crystal & space group & theory & result \\
\hline
CaHgSn & P63/mmc & GGA-PBEsol & unit cell volume 154.5 Å³; number of atoms in the cell 6 \\
TiPt3Si3Ge & Pm & vdW-DF-cx & unit cell volume 126.0 Å³; number of atoms in the cell 8 \\
Rb2Ni2PuS4 & C2/m & r²SCAN & unit cell volume (18 atoms) 421.2 Å³; volume per atom 23.40 Å³ \\
NASICON-type As3O12RbZr2 & - & r²SCAN & unit cell volume (hexagonal axes) 1783 Å³; number of atoms in the cell 108 \\
MgN4SrTi2 & P4mm & r²SCAN & unit cell volume (8 atoms) 108.2 Å³ \\
Ga2In6Sb5PAs2 & Cm & r²SCAN & unit cell volume 982.0 Å³; number of atoms in the cell 32 \\
CoCs2H6K & Fm-3m & r²SCAN & unit cell volume 649.0 Å³; number of atoms in the cell 40 \\
CN3Zr4 & C2/m & r²SCAN & unit cell volume (Z = 2) 197.3 Å³ \\
GePt2Ru2Si3 & Pm & GGA-PBE & unit cell volume 118.0 Å³; number of atoms in the cell 8 \\
claudetite I (As2O3) & - & PBE+D3(BJ) & unit cell volume (20 atoms) 315.1 Å³ \\
CsLi2RbSe4Ti & P2 & r2SCAN+D3(BJ) & unit cell volume 259.2 Å³; number of formula units Z 1; volume per atom 28.80 Å³ \\
As2I2ScV & Cm & PBE+D3(BJ) & unit cell volume 327.1 Å³; number of atoms in the cell 12 \\
rock-salt HfN & Fm-3m & DFT-LDA & unit cell volume 88.86 Å³; number of atoms in the cell 8 \\
Ti2AgIn & P4/mmm & GGA-PBEsol & unit cell volume (4 atoms) 69.57 Å³ \\
Cd2SeTe3Zn2 & P-4m2 & Stillinger-Weber (force field) & unit cell volume 236.3 Å³; number of atoms in the cell 8 \\
GeLi2O8V2 & P-4 & r²SCAN & unit cell volume 180.2 Å³; number of formula units Z 1; volume per atom 13.86 Å³ \\